Simulation summary

ZnBeTe2 [R3m]; r2SCAN meta-GGA; magnetic moment: 0.00 μB/formula unit
NaNiMnO4 [P21/m]; r2SCAN+rVV10; magnetic moment: 2.00 μB/formula unit
Cs5RbPtTe2 [Amm2]; r2SCAN+rVV10; magnetic moment: 0.00 μB/formula unit
Ni2Pd2Bi3Sb [Pmm2]; r2SCAN meta-GGA; magnetic moment: 0.00 μB/formula unit